[DFT-r2SCAN] orthorhombic SrBi4Nb2O11Te [Pmc21]: volume of the conventional unit cell = 593.9 Å³, number of formula units Z = 2
[PET-OMat-S (machine-learned potential)] tetragonal BaSr3Zn2 [P4mm]: volume of the conventional unit cell = 235.0 Å³, number of formula units Z = 1, volume per atom = 39.17 Å³
[r2SCAN+D3(BJ)-ATM] monoclinic Zn7Se2S4Te [Cm]: volume of the conventional unit cell (28 atoms) = 597.7 Å³
[DFT-r2SCAN] Cu2MnSnO4 [P2/m]: volume of the conventional unit cell (8 atoms) = 103.6 Å³
[DFT-PBEsol] cubic Ti3Cr5 [Im-3m]: volume of the conventional unit cell (Z = 2) = 204.3 Å³, volume per atom = 12.77 Å³
[DFT-PBEsol] Mg2Y3Hf [P4/mmm]: volume of the conventional unit cell (6 atoms) = 158.3 Å³, volume per atom = 26.39 Å³
[DFT-r2SCAN] CaMn2Al10 [Fmmm]: volume of the conventional unit cell = 858.0 Å³, number of formula units Z = 4
[PET-OMAD-S+D3(BJ) (machine-learned potential)] monoclinic W2Mo2S2Te5Se [Pm]: volume of the conventional unit cell = 250.6 Å³, number of atoms in the cell = 12
[MACE-MPA-0 (machine-learned potential)] monoclinic FeRu3 [C2/m] (remark: not the ground state): volume of the conventional unit cell = 107.7 Å³, number of atoms in the cell = 8
[MACE-MPA-0 (machine-learned potential)] tetragonal CrPd5Te [P4/mmm]: volume of the conventional unit cell = 120.0 Å³, number of formula units Z = 1
[r2SCAN+rVV10] BiPdTe [P213]: volume of the conventional unit cell = 299.0 Å³, number of atoms in the cell = 12
[DFT-r2SCAN] rosiaite-type CoGeTeO6: volume of the conventional unit cell = 96.39 Å³, number of formula units Z = 1
[DFT-r2SCAN] trigonal Zn3P2S8 [P-3m1]: volume of the conventional unit cell (Z = 1) = 282.4 Å³
[MACE-MPA-0 (machine-learned potential)] orthorhombic AgSeVO5 [Pbcm]: volume of the conventional unit cell (32 atoms) = 461.1 Å³
[PET-OMAD-S (machine-learned potential)] cubic Hf3N4 [I-43d]: volume of the conventional unit cell (28 atoms) = 293.2 Å³
[DFT-PBE] cubic perovskite CaTiO3: volume of the conventional unit cell (5 atoms) = 58.58 Å³